Simulation summary

At the r2SCAN+rVV10 level, Bi [Cmmm] shows an interband ε2 (0.5 eV) of 106, an interband ε2 (0.75 eV) of 88, an interband ε2 (1 eV) of 39, an interband ε2 (1.25 eV) of 17, an interband ε2 (1.5 eV) of 9.1 and an interband ε2 (2 eV) of 3.3. At the DFT-r2SCAN level, Mo2B3 [Cmcm, No. 63] shows an interband ε2 (3 eV) of 13 and an interband ε2 (5 eV) of 12. According to DFT-r2SCAN, Tb [Im-3m] has an interband ε2 (0.5 eV) of 33, an interband ε2 (0.75 eV) of 14, an interband ε2 (1 eV) of 14, an interband ε2 (1.25 eV) of 12, an interband ε2 (1.5 eV) of 12 and an interband ε2 (2 eV) of 13. At the DFT-r2SCAN level, Sc6Bi3As2Te [C2/m, No. 12] shows an interband ε2 (3 eV) of 15 and an interband ε2 (5 eV) of 8.1. At the DFT-r2SCAN level, Ti3RhSi3 [Cmcm] shows an interband ε2 (0.5 eV) of 82, an interband ε2 (0.75 eV) of 54, an interband ε2 (1 eV) of 41, an interband ε2 (1.25 eV) of 29, an interband ε2 (1.5 eV) of 25 and an interband ε2 (2 eV) of 19. At the DFT-r2SCAN level, HfRh8 [I4/mmm, No. 139] shows an interband ε2 (0.5 eV) of 198, an interband ε2 (0.75 eV) of 109, an interband ε2 (1 eV) of 72, an interband ε2 (1.25 eV) of 54, an interband ε2 (1.5 eV) of 40 and an interband ε2 (2 eV) of 25. According to DFT-r2SCAN, La2RuPd [P4/mmm, No. 123] has an interband ε2 (0.5 eV) of 56, an interband ε2 (0.75 eV) of 65, an interband ε2 (1 eV) of 52, an interband ε2 (1.25 eV) of 31, an interband ε2 (1.5 eV) of 25 and an interband ε2 (2 eV) of 24. According to DFT-r2SCAN, ScHf2Pt2 [P4/mbm, No. 127] has an interband ε2 (3 eV) of 8.6 and an interband ε2 (5 eV) of 11. At the DFT-r2SCAN level, SrRh6Bi4 [P-6m2, No. 187] shows an interband ε2 (3 eV) of 13 and an interband ε2 (5 eV) of 7.6. At the DFT-r2SCAN level, Ag5Au4Sn [C2/m, No. 12] shows an interband ε2 (0.5 eV) of 98, an interband ε2 (0.75 eV) of 51, an interband ε2 (1 eV) of 33, an interband ε2 (1.25 eV) of 22, an interband ε2 (1.5 eV) of 12 and an interband ε2 (2 eV) of 8.6. According to DFT-r2SCAN, Er4PdGa12 [Im-3m, No. 229] has an interband ε2 (0.5 eV) of 121, an interband ε2 (0.75 eV) of 75, an interband ε2 (1 eV) of 58, an interband ε2 (1.25 eV) of 47, an interband ε2 (1.5 eV) of 38 and an interband ε2 (2 eV) of 27. According to DFT-r2SCAN, Ta4Nb3Mn [P4/mmm] has an interband ε2 (3 eV) of 18 and an interband ε2 (5 eV) of 17.